{"formula": "full-Heusler Ni2HfSn", "xc": "r²SCAN+rVV10", "volume of the conventional unit cell (16 atoms) [Å³]": 238.9, "volume per atom [Å³]": 14.93}
{"formula": "SiTe2", "sg": "C2/c", "xc": "PET-OMat-S+D3(BJ) (machine-learned potential)", "volume of the conventional unit cell [Å³]": 391.9, "number of atoms in the cell": 12}
{"formula": "tungsten titanium carbide (WTiC2)", "sg": "P-6m2, No. 187", "xc": "PBEsol", "volume of the conventional unit cell [Å³]": 47.09, "number of formula units Z": 1}
{"formula": "hafnium tin telluride (HfSn3Te4)", "sg": "I4mm, No. 107", "xc": "r²SCAN+rVV10", "volume of the conventional unit cell (16 atoms) [Å³]": 488.5}